Simulation summary

| Formula | Space group | Theory | Remark | Result |
|---|---|---|---|---|
| L12 Fe3Ga | Pm-3m, #221 | GGA-PBEsol | - | unit-cell volume (4 atoms) 46.78 Å³; volume per atom 11.69 Å³ |
| SrIn | Cmcm, #63 | GGA-PBEsol | - | unit-cell volume 269.2 Å³; number of atoms in the cell 8 |
| Sr4SeSBr4 | C2/m, #12 | PET-MAD-S 1.6+D3(BJ) (machine-learned potential) | - | unit-cell volume 661.7 Å³; number of atoms in the cell 20 |
| InGa2AlO6 | P-1, #2 | r2SCAN meta-GGA | - | unit-cell volume 220.0 Å³; number of formula units Z 2 |
| Zr2SbN2 | I4/mmm, #139 | r2SCAN+rVV10 | - | unit-cell volume 176.7 Å³; number of atoms in the cell 10 |
| Ba2Sr2P2O | I4/mmm, #139 | GGA-PBEsol | - | unit-cell volume (14 atoms) 385.4 Å³ |
| ZrSn2S4Se2 | P3m1, #156 | HSE06+D3(BJ) | - | unit-cell volume 202.0 Å³; number of formula units Z 1 |
| Zr5Cu16Zn3 | P-43m, #215 | r2SCAN meta-GGA | - | unit-cell volume (24 atoms) 336.2 Å³ |
| Ruddlesden–Popper Sr3Ru2O7 | Ccce, #68 | r2SCAN meta-GGA | - | unit-cell volume 629.8 Å³; number of atoms in the cell 48 |
| Mg3TeS2 | P6_1, #169 | r2SCAN meta-GGA | - | unit-cell volume (Z = 6) 932.0 Å³ |
| ZrMn2P2 | I4/mmm, #139 | MACE-MPA-0 (machine-learned potential) | doubtful: it relaxed to a cell whose proportions differ from the given one's by over 8% | unit-cell volume (Z = 2) 132.8 Å³ |
| Ba5AgZn2 | I4/mcm, #140 | r2SCAN meta-GGA | - | unit-cell volume 1304 Å³; number of formula units Z 4 |